DFT results

Within r2SCAN+rVV10 with HSE06 band edges, TiO$_{2}$ (110) [P4$_{2}$/mnm]/tetragonal MgH$_{2}$ (110) is found to have a valence offset (film less substrate) of -0.783 eV and a conduction offset (film less substrate) of -2.29 eV.

Within r2SCAN+rVV10 with HSE06 band edges, R-3m Ba3V2O8(0001) on Pbcn MgNb2O6(100) is found to have a valence offset (film less substrate) of 0.0163 eV and a conduction offset (film less substrate) of 0.176 eV.